1. Ag2AsS2 (C2/m): DFT (r2SCAN) vibrational Helmholtz energy A_vib at 50 K 27 meV per atom, vibrational Helmholtz energy A_vib at 100 K 20 meV per atom, vibrational Helmholtz energy A_vib at 200 K -6 meV per atom, vibrational Helmholtz energy A_vib at 298 K -43 meV per atom, vibrational Helmholtz energy A_vib at 600 K -200 meV per atom, vibrational Helmholtz energy A_vib at 1000 K -466 meV per atom
2. Mg4ZrTa3N8 (R-3m): DFT (r2SCAN) abs. cross section per particle volume (small sphere in water, 400–700 nm) 7.0 μm²/μm³, abs. cross section per particle volume (small sphere in water, 700–1350 nm) 25 μm²/μm³